Compound & Space group & System & experiment & Theory & Remark & Result \\
\hline
C2H16N2Na4O16P4Zn & P-1, triclinic & - & - & r²SCAN+rVV10 & - & energy above the convex hull 81 meV atom⁻¹; cohesive energy Ec 4.29 eV/atom; density 2.46 g/cm³ \\
Y3Te2Se & I4/mmm & - & - & r²SCAN+SOC & - & DOS within ~0.2 eV of EF 0.484 states/eV per atom \\
hexagonal Hf (10-11) on a hexagonal SrP (10-10) substrate & - & - & - & r²SCAN+rVV10 with HSE06 band edges & this method failed a lab check: a barrier's change between two metals on one substrate & n-type Schottky barrier 0.14 eV; p-type Schottky barrier 0.99 eV \\
Zr2PtCu & P2_1/m, monoclinic & - & - & r²SCAN & - & L* 77; CIELAB a* 2; colour coordinate b* 10; C*ab 10 \\
BaGa2As2 & P2_1/c, monoclinic & S-on-As substitution (S_As), lattice site 4e (0.29, 0.11, 0.97), growth environment where the defect forms most readily & - & r²SCAN+rVV10 with HSE06 band edges & further charges may be stable & defect formation energy ΔHD,q (q = +1, EF = EV) 0.45 eV; defect formation energy ΔHD,q (q = 0, EF = EV) 1.76 eV; defect formation energy ΔHD,q (q = -1, EF = EV) 2.95 eV; defect formation energy ΔHD,q (q = -3, EF = EV) 6.53 eV \\
tetragonal barium dicarbide & - & - & - & r²SCAN shifted to the HSE06 gap & - & index of refraction at 589 nm for light polarized perpendicular to the c-axis 1.81; refractive index n in the crystallographic c direction at λ = 589 nm 2.05 \\
K2S (dipotassium monosulfide) & P6_3/mmc, hexagonal & - & K2S (Fm-3m): formation enthalpy -380.7 kJ/mol (298 K) & r²SCAN+rVV10 & - & formation energy -1.2 eV/atom \\
V3ZnN & Cmcm, orthorhombic & - & - & r²SCAN & - & density 6.56 g/cm³; energy above the convex hull of competing phases 73 meV atom⁻¹; cohesive energy Ec 4.70 eV/atom; density of states at the Fermi energy 0.40 per eV per atom \\
FeB2 (iron diboride) & Pnma, orthorhombic & share: 5 & - & HSE06 with 5% exact exchange & - & HSE06 band gap with 5% exact exchange 0.57 eV \\
AlYO3 & P21/m & - & - & r²SCAN & without LO-TO splitting & highest phonon wavenumber at q = 0 (without LO–TO splitting) 758 cm-1 \\
Ta3Co5B2 & P4/mbm, tetragonal & - & - & r²SCAN & - & single-axis rms displacement u_rms (Ta, 0 K) 0.027 Å; single-axis rms displacement u_rms (Co, 0 K) 0.038 Å; single-axis rms displacement u_rms (B, 0 K) 0.058 Å \\
ErBi2O4Br & P4/mmm, tetragonal & n-type conduction & - & HSE06 & - & peak τ-scaled power factor σS²/τ at 300 K 2.3 ×10¹⁰ W/(m K² s); peak τ-scaled power factor σS²/τ at 600 K 6.3 ×10¹⁰ W/(m K² s); peak τ-scaled power factor σS²/τ at 900 K 12 ×10¹⁰ W/(m K² s) \\
Rb6CuSi2O8 & P-1, triclinic & - & - & r²SCAN & - & volume 19 Å^3/atom \\
Ra2NiNpO6 & Fm-3m, cubic & - & - & r²SCAN+U & - & local magnetic moment on Ni 1.68 Bohr magnetons; local magnetic moment on Np 1.14 Bohr magnetons \\
Rb2AgInBr6 & P2_1/c, monoclinic & - & - & r²SCAN+rVV10 & - & mean Bader basin volume V_Bader of Rb 28.7 Å³; mean Bader basin volume V_Bader of Ag 19.4 Å³; mean Bader basin volume V_Bader of In 15.4 Å³; mean Bader basin volume V_Bader of Br 37.1 Å³ \\
CuAu-type silver indium disulfide & - & - & - & MACE-MPA-0+D3(BJ) (machine-learned potential) & - & lowest zone-centre optic mode frequency (negative when imaginary) 38.53 cm-1 \\